Li2IrSn2 (I41/amd) by r²SCAN -> crystallographic density Dx 7.56 g cm⁻³, crystal binding energy relative to isolated atoms 3.75 eV per atom, N(EF) 0.35 per eV per atom
cubic strontium difluoride, under 12 GPa pressure by HSE06@PBE -> calculated electronic band gap 9.87 eV
rhombohedral Ca1 Hf1 O6 Y2 (R3, rhombohedral) by HSE06 -> total magnetic moment per atom 0.00 μB/atom
Y2AlBN4 (Pm) by PBEsol -> ⟨dNN⟩ (Y site, 4-fold coordination) 2.389 angstrom
rhombohedral Bi1 Rb1 S2 (R-3m, rhombohedral) by a model fitted to full electron-phonon transport (PBEsol, on bands fitted to HSE06's, with spin-orbit coupling) -> maximum p-type power factor (direction-averaged, from a model fitted to full matrix elements) 14 μW/(cm K²)
trigonal Ag1 Te2 Ti1 (P-3m1, trigonal) by optB86b-vdW (remark: the magnetic order is undecided) -> total magnetic moment per atom 0.24 μB/atom
tetragonal H4 In1 Na1 (I41/a, tetragonal) by r²SCAN -> crystallographic density Dx 2.96 g cm⁻³, energy above the lowest-energy combination of other phases 68 meV per atom, crystal binding energy relative to isolated atoms 2.18 eV per atom
tetragonal Li1 Na1 S2 Zn1 (I-4m2, tetragonal) by r²SCAN -> cell volume per atom 18.8 Å3/atom
Th2ZrO6 (Fmm2) by HSE06 -> calculated lowest direct bandgap 5.22 eV, crystallographic density Dx 8.95 g cm⁻³
tetragonal hafnium(IV) oxide, uniaxially strained by +1% along [001] by PBEsol -> mean high-frequency relative permittivity 5.113; vs measured: unstrained HfO2 (phase not stated): electronic permittivity = 4 (from refractive index squared)
rhombohedral mercury(II) telluride (R-3m, rhombohedral) by r2SCAN+D4 -> crystallographic density Dx 7.72 g cm⁻³, N(EF) 0.036 per eV per atom; vs measured: HgTe (cubic, F-43m): density = 8.09 g/cm³
trigonal lanthanum lutetium oxide (P3m1, trigonal), (0001)-plane biaxial strain: +2% by PBEsol -> static εr 23.0; vs measured: unstrained LaLuO3 (perovskite, Pnma): static permittivity = 22 (single crystal)
vacancy-ordered double perovskite cesium hexaiodohafnate by PBE -> crystallographic density Dx 4.62 g cm⁻³, energy above the lowest-energy combination of other phases -49 meV per atom, crystal binding energy relative to isolated atoms 3.02 eV per atom
tetragonal Ag2 K1 S2 Tl1 (P4/nmm, tetragonal) by HSE06 -> calculated lowest direct bandgap 1.65 eV
Ba2SrUO6 (R-3) by PBEsol -> cell volume per atom 17.1 Å3/atom
cubic Ca1 Sn1 (Pm-3m, cubic) by PBE -> total magnetic moment per atom 0.00 μB/atom